DFT results

r²SCAN gives Ga<sub>2</sub>NbO<sub>5</sub> (Pc, #7) a total magnetic moment of 0.00 μB per formula unit.

r2SCANh gives LiPbP<sub>3</sub>O<sub>9</sub> (P-1, #2) a magnetic moment of 0.00 μB/formula unit.

HSE03 gives Al1 O3 Ti1 (No. 161) (remark: another spin order may be lower) a total magnetic moment of 1.0 μB per formula unit.

r²SCAN predicts that Y<sub>2</sub>Sc<sub>3</sub>Rh<sub>2</sub> (C2/m, #12) has a net magnetic moment of 0.88 μB per formula unit.